SevenNet-0 (machine-learned potential) predicts that Nb3 O8 Ti1 (space group Cmmm) has a volume of the conventional unit cell of 285.5 Å³ and a number of atoms in the cell of 24.
r²SCAN gives Er7 Pt1 S5 (space group Cmcm) a volume of the conventional unit cell of 1119 Å³ and a number of formula units Z of 4.
r2SCAN+U gives Fe2 O13 V4 (space group P-1) a volume of the conventional unit cell (19 atoms) of 352.4 Å³.
HSE06 gives rock-salt CoO a volume of the conventional unit cell of 76.80 Å³ and a number of formula units Z of 4.
r²SCAN predicts that Ca3 Ge4 Ru2 (space group C2/m) has a volume of the conventional unit cell (18 atoms) of 372.8 Å³ and a volume per atom of 20.71 Å³.
r²SCAN gives Zn5Sn3VN9 (space group P21) a volume of the conventional unit cell (36 atoms) of 459.7 Å³.
OFR2 gives B6 Cr1 Nb1 Ta4 (space group P2/m) a volume of the conventional unit cell of 138.2 Å³ and a number of atoms in the cell of 12.
r²SCAN gives Ag6 Ga2 La1 (space group P4/mmm) a volume of the conventional unit cell of 174.9 Å³ and a number of atoms in the cell of 9.
r2SCAN+rVV10 predicts that Li1 Sc1 Se2 (space group R-3m) has a volume of the conventional unit cell (hexagonal axes, 12 atoms) of 243.8 Å³.
r²SCAN gives Br1 F2 Rb3 (space group P-3m1) a volume of the conventional unit cell of 165.3 Å³, a number of formula units Z of 1 and a volume per atom of 27.55 Å³.
r²SCAN predicts that SrAg2SiF8 (space group P2/m) has a volume of the conventional unit cell (Z = 1) of 170.5 Å³ and a volume per atom of 14.21 Å³.
PBEsol predicts that Zr4PtAg (space group P4/mmm) has a volume of the conventional unit cell of 120.4 Å³ and a number of formula units Z of 1.
PBEsol gives Ag1 Ca1 Cu1 In1 (space group F-43m) a volume of the conventional unit cell (16 atoms) of 310.1 Å³.
r²SCAN predicts that C6 Ca2 Ga1 Ir1 (space group R3m) has a volume of the conventional unit cell (hexagonal axes, Z = 3) of 412.5 Å³.
r²SCAN gives Ca3NdO4 (space group Pm-3m) a volume of the conventional unit cell of 115.3 Å³ and a number of formula units Z of 1.
PBEsol predicts that As4 Cr1 V3 Zr4 (space group Pm) has a volume of the conventional unit cell (Z = 1) of 191.5 Å³.
r²SCAN gives Ga2 Ge1 Mg1 N4 (space group I-42m) a volume of the conventional unit cell of 185.0 Å³, a number of atoms in the cell of 16 and a volume per atom of 11.56 Å³.
r²SCAN gives La1 S3 Tm1 (space group P2_1/m) a volume of the conventional unit cell (Z = 8) of 934.4 Å³ and a volume per atom of 23.36 Å³.
r²SCAN gives LaBN2 (space group P-1) a volume of the conventional unit cell of 306.2 Å³, a number of atoms in the cell of 24 and a volume per atom of 12.76 Å³.
rev-vdW-DF2 gives B3 In2 N3 Sb2 Te6 (space group P3) a volume of the conventional unit cell (Z = 1) of 416.8 Å³.
r2SCAN+SOC gives ZrAuIn (space group P63mc) a volume of the conventional unit cell (6 atoms) of 126.0 Å³.
EAM (force field) gives Cu3 Mo1 Ti4 (space group P4/mmm) a volume of the conventional unit cell (Z = 1) of 121.9 Å³ and a volume per atom of 15.23 Å³.
r²SCAN predicts that PtAg2 (space group P-3m1) has a volume of the conventional unit cell (Z = 1) of 48.96 Å³.
PBEsol gives Co2 Cr1 Te4 (space group C2/m) a volume of the conventional unit cell of 279.2 Å³, a number of atoms in the cell of 14 and a volume per atom of 19.94 Å³.